Computed values

With r2SCAN with HSE06 band edges, we obtain for Se replacing P (Se_P) in monoclinic palladium diphosphide (C2/c, no. 15) (remark: further charges may be stable) a (+1/0) thermodynamic transition level above the valence band edge of 0.99 eV and a (+1/0) thermodynamic transition level below the conduction band edge of 0.01 eV.
Calculations on W replacing Al (W_Al) in La20Al20O60 glass (mean of the individual site values) with hybrid DFT (HSE06) (remark: this method failed its lab check; a learned potential made the glass) yield a (0/-1) thermodynamic transition level above the valence band edge of 4.18 eV, a (0/-1) thermodynamic transition level below the conduction band edge of 1.09 eV, a (+2/0) thermodynamic transition level above the valence band edge of 3.38 eV and a (+2/0) thermodynamic transition level below the conduction band edge of 1.89 eV.
With r2SCAN+rVV10 with HSE06 band edges, we obtain for F on Te's site in Cd3Te2Se (Cc) (site 4a at 0.38 0.25 0.64) a (+1/-1) thermodynamic transition level above the valence band edge of 1.24 eV and a (+1/-1) thermodynamic transition level below the conduction band edge of 0.23 eV.
With hybrid DFT (HSE06), we obtain for Sb replacing Te (Sb_Te) in zinc telluride a (0/-1) thermodynamic transition level above the valence band edge of 0.48 eV and a (0/-1) thermodynamic transition level below the conduction band edge of 1.84 eV.
Calculations on a pair made of C replacing N and S replacing N (C_N–S_N) in aluminum nitride with PBE0 yield a (+2/+1) thermodynamic transition level above the valence band edge of 0.77 eV and a (+1/0) thermodynamic transition level above the valence band edge of 1.72 eV.
With r2SCAN with HSE06 band edges, we obtain for an In vacancy (V_In) in cubic magnesium indium sulfide (Fd-3m, no. 227) (remark: further charges may be stable) a (-1/-3) thermodynamic transition level above the valence band edge of 1.71 eV and a (-1/-3) thermodynamic transition level below the conduction band edge of 1.04 eV.
Calculations on Sn replacing In (Sn_In) in tetragonal AlInCu2Te4 (I-42m, no. 121) with r2SCAN+rVV10 with HSE06 band edges yield a (+1/0) thermodynamic transition level above the valence band edge of 0.65 eV, a (+1/0) thermodynamic transition level below the conduction band edge of 0.54 eV, a (0/-1) thermodynamic transition level above the valence band edge of 1.00 eV and a (0/-1) thermodynamic transition level below the conduction band edge of 0.19 eV.
Calculations on Sc replacing Mg (Sc_Mg) in B8 magnesium telluride with r2SCAN+rVV10 with HSE06 band edges yield a (+1/0) thermodynamic transition level above the valence band edge of 1.50 eV and a (+1/0) thermodynamic transition level below the conduction band edge of 0.01 eV.